DFT results

ilmenite-type ZnGeO3 in R-3; GGA-PBEsol; volume of the conventional unit cell (hexagonal axes, Z = 6) 297.3 Å³
Ni5Zn in P-62m; r²SCAN; volume of the conventional unit cell (6 atoms) 65.09 Å³; volume per atom 10.85 Å³
LaSF in P4/nmm; r²SCAN; volume of the conventional unit cell (6 atoms) 114.2 Å³
Li2Y in Fd-3m; PET-OMat-S (machine-learned potential); volume of the conventional unit cell 570.5 Å³; number of formula units Z 8
ThTl4Po4 in C2/m; r2SCAN+rVV10; volume of the conventional unit cell 683.3 Å³; number of atoms in the cell 18
Bi3Ta12O32(AsO4) in Cm; r2SCANh; volume of the conventional unit cell 1364 Å³; number of formula units Z 2; volume per atom 13.12 Å³
Ta4GeC3 in R-3m; r²SCAN; volume of the conventional unit cell (hexagonal axes) 604.3 Å³; number of formula units Z 6
wurtzite-derived Mg2N3P; HSE; volume of the conventional unit cell 256.8 Å³; number of atoms in the cell 24
B2F5O2Sb in P-1; r2SCAN+rVV10; volume of the conventional unit cell 250.6 Å³; number of formula units Z 2; volume per atom 12.53 Å³
BaNbRbSe4 in P2_1/m; r2SCAN+rVV10; volume of the conventional unit cell 471.0 Å³; number of formula units Z 2
GeIr3La4 in Pmm2; r²SCAN; volume of the conventional unit cell (8 atoms) 198.0 Å³
Ba4CrCuF12 in C2/m; HSE; volume of the conventional unit cell (Z = 2) 581.8 Å³
GaInSrZn2 in Imm2; r2SCAN+D4; volume of the conventional unit cell 215.9 Å³; number of atoms in the cell 10
LaTmS2 in R-3m; r²SCAN; volume of the conventional unit cell (hexagonal axes) 270.6 Å³; number of formula units Z 3; volume per atom 22.55 Å³
Al3Eu2Ga in R-3m; MACE-MPA-0 (machine-learned potential); volume of the conventional unit cell (hexagonal axes) 391.6 Å³; number of formula units Z 3
Mo3V5 in P4/mmm; r²SCAN; volume of the conventional unit cell (Z = 1) 112.2 Å³
NiS in P4_2/mmc; PET-OMat-S (machine-learned potential); volume of the conventional unit cell 63.34 Å³; number of formula units Z 2; volume per atom 15.84 Å³
KTl2AsO4 in I-42m; LDA; volume of the conventional unit cell 292.7 Å³; number of atoms in the cell 16
CsFeO2 in R-3c; r2SCAN+U; volume of the conventional unit cell (hexagonal axes) 892.3 Å³; number of atoms in the cell 48
K2MgCrF6 in P4/mbm; r2SCAN+U; volume of the conventional unit cell (20 atoms) 271.6 Å³
CdHgSeTe in R3m; LDA; volume of the conventional unit cell (hexagonal axes) 362.3 Å³; number of formula units Z 3
Fe4MoTa in P-3m1; GGA-PBEsol (remark: doubtful); volume of the conventional unit cell (12 atoms) 144.4 Å³
CsF2La3O4 in P-3m1; r2SCAN+rVV10; volume of the conventional unit cell 182.5 Å³; number of atoms in the cell 10; volume per atom 18.25 Å³
CaMnTe2 in C2/m; GGA-PBE; volume of the conventional unit cell 228.2 Å³; number of atoms in the cell 8
Sn2V in P6_222; r2SCAN+rVV10; volume of the conventional unit cell (9 atoms) 175.1 Å³
chalcopyrite As2CdSi in I-42d; GGA-PBEsol; volume of the conventional unit cell 378.4 Å³; number of atoms in the cell 16
O8Sr3Ti2V in P-3m1; r2SCAN+U; volume of the conventional unit cell (Z = 1) 198.4 Å³; volume per atom 14.17 Å³
Co3PtTe8 in C2/m; r2SCAN+rVV10; volume of the conventional unit cell (Z = 2) 556.1 Å³
GaHfPd2 in P6_3/mmc; r²SCAN; volume of the conventional unit cell 134.1 Å³; number of atoms in the cell 8
Cd8Gd3Ir4 in Fm-3m; PBE+U; volume of the conventional unit cell (120 atoms) 2504 Å³; volume per atom 20.87 Å³
SiTeZr in P4/nmm; r2SCAN+rVV10; volume of the conventional unit cell 134.0 Å³; number of formula units Z 2
Ba5MgSTe5 in Cm; PET-OMat-S+D3(BJ) (machine-learned potential); volume of the conventional unit cell 924.8 Å³; number of atoms in the cell 24; volume per atom 38.53 Å³